Calculated properties

| crystal | symmetry | case | functional | electron band mass [m_0] | measured |
|---|---|---|---|---|---|
| C12H10BiCl3N2 | P-1 | - | r²SCAN+rVV10 | 3.60 | - |
| krypton | Fm-3m | at 8 GPa | HISS | 0.34 | Kr (solid, Fm-3m) at ambient pressure: electron mass = 0.5 m_e (from Wannier series of methyl iodide impurity, impurity absorption spectra) |
| CsTl2F7 | Cmmm | - | r2SCAN | 0.43 | - |
| Li4ZrF8 | Pnma | - | r2SCAN | 7.40 | - |
| La2LuScO6 | P-6m2 | - | HSE06 | 0.51 | - |
| Fr2LiAmI6 | Fm-3m | - | r²SCAN+rVV10 | 2.50 | - |
| Cs2Rb2HFBr2 | P2/m | - | EV93 | 0.98 | - |
| B2 cesium bromide | - | - | HSE06 | 0.32 | - |
| Mg2PbZnSe4 | Pm | - | r2SCAN | 0.44 | - |
| C17H10BrNO3 | P-1 | - | r²SCAN+rVV10 | 5.30 | - |
| Na2GaMoF8 | Cmmm | - | r²SCAN+U | 0.94 | - |
| Ba9Sc2Si6O24 | R-3 | - | r2SCAN | 2.90 | - |
| Rb2PaI2Br4 | I4/mmm | - | r²SCAN+rVV10 | 48.00 | - |
| Ba2ScMoO6 | P42/mnm | - | r²SCAN+U | 0.82 | - |
| ScHfNO2 | I212121 | (001) biaxial strain, ε = +2% | mBJ | 0.92 | - |
| Cu3VSSe3 | R3m | - | PBEsol+U | 2.23 | - |
| Li4Ca2MgSi2N6 | C2/m | - | r2SCAN | 0.77 | - |
| MgTa2O6 | Pmn21 | - | r2SCAN | 0.89 | - |
| RbCdHfF7 | Cmcm | - | r2SCAN | 0.59 | - |
| InGa3Sb4 | P-43m | - | r²SCAN+rVV10 | 0.03 | - |
| ZnIn2SeS3 | Cm | - | PBEsol | 0.16 | - |
| MgCd3Zn2Se6 | P3m1 | - | HSE06 | 0.14 | - |
| Cu2LaYS4 | I-4m2 | - | PBEsol | 1.06 | - |
| defect chalcopyrite mercury thiogallate | I-4 | - | r2SCAN | 0.23 | - |